{"formula": "gillespite-type CrSrSi4O10", "case": "V_{O}^0, site 8f at 0.54 0.46 0.25, O-rich", "xc": "r2SCAN+U", "formation energy [eV]": 5.68}
{"formula": "CuPt3Ni12", "sg": "P4/mmm, No. 123", "xc": "r²SCAN", "volume [Å³/atom]": 11.6}
{"formula": "In2ZnSe2S2", "sg": "P1, No. 1", "case": "Li_{Zn}", "xc": "r2SCAN+rVV10 with HSE06 band edges", "remark": "further charges may be stable", "unpaired electrons (charge 0)": 1, "unpaired electrons (charge -1)": 0.00}
{"formula": "InSb3Se6", "sg": "P21/m, No. 11", "xc": "MACE-MPA-0 (machine-learned potential)", "formation energy [eV/atom]": -0.33}
{"formula": "GaAu3Sr2Ge4", "sg": "P-4m2, No. 115", "xc": "r²SCAN", "density [g/cm³]": 8.73}
{"formula": "ordered Mg0.25Zn0.75Se", "sg": "I-42m, No. 121", "case": "positive charge carriers (holes)", "xc": "r2SCAN + spin-orbit coupling", "Seebeck coefficient at 900 K (doping 1e+18 per cm³) [μV/K]": 695, "Seebeck coefficient at 900 K (doping 1e+19 per cm³) [μV/K]": 497, "Seebeck coefficient at 900 K (doping 1e+20 per cm³) [μV/K]": 304, "Seebeck coefficient at 900 K (doping 1e+21 per cm³) [μV/K]": 141}
{"formula": "cubic W2ZrO8", "sg": "P213, No. 198", "xc": "HSE06, corrected for spin-orbit coupling", "formation energy [eV/atom]": -2.51}
{"formula": "SnNi", "sg": "P213, No. 198", "xc": "optB88-vdW", "computed band gap [eV]": 0.00}
{"formula": "Li2PbGeSe4", "sg": "I-42m", "xc": "rev-vdW-DF2", "lowest optical phonon at the zone centre (negative if imaginary) [cm⁻¹]": 15.87}
{"formula": "Pt2GeO6", "sg": "C2/m, No. 12", "case": "conduction electrons", "xc": "HSE06 + spin-orbit coupling", "Seebeck coefficient at 900 K (doping 1e+18 per cm³) [μV/K]": -681, "Seebeck coefficient at 900 K (doping 1e+19 per cm³) [μV/K]": -484, "Seebeck coefficient at 900 K (doping 1e+20 per cm³) [μV/K]": -293, "Seebeck coefficient at 900 K (doping 1e+21 per cm³) [μV/K]": -144}
{"formula": "Cr2AgS4", "sg": "C2/m, No. 12", "xc": "r²SCAN", "states at the Fermi level [per eV per atom]": 0.40}
{"formula": "Sn3BF9", "sg": "P21/c, No. 14", "xc": "HSE06", "electronic permittivity": 2.80, "refractive index": 1.67, "birefringence": 0.020, "reflectance below the gap": 0.063, "electronic polarisability [Å³ per formula unit]": 17.5}
{"formula": "ReW2VO12", "sg": "P-1, No. 2", "xc": "r²SCAN", "mean surface energy of the equilibrium shape [J/m²]": 0.44, "share of the equilibrium shape on its main form of face [%]": 31, "flatness of the equilibrium shape": 1.25, "elongation of the equilibrium shape": 1.38, "sphericity of the equilibrium shape": 0.84, "formation energy of a 5 nm particle [eV per atom]": -2.095}
{"formula": "IrScFeO6", "sg": "P-31c, No. 163", "xc": "r2SCAN+U", "rms displacement along one axis at 0 K (Fe) [Å]": 0.042, "rms displacement along one axis at 0 K (Sc) [Å]": 0.043, "rms displacement along one axis at 0 K (Ir) [Å]": 0.025, "rms displacement along one axis at 0 K (O) [Å]": 0.053}
{"formula": "BaSi2P2", "sg": "P42mc, No. 105", "case": "positive charge carriers (holes)", "xc": "HSE06 + spin-orbit coupling", "Seebeck coefficient at 300 K (doping 1e+18 per cm³) [μV/K]": 343, "Seebeck coefficient at 300 K (doping 1e+19 per cm³) [μV/K]": 161, "Seebeck coefficient at 300 K (doping 1e+20 per cm³) [μV/K]": 47}
{"formula": "IrPSe", "sg": "P213, No. 198", "xc": "r²SCAN", "volume [Å³/atom]": 16.5}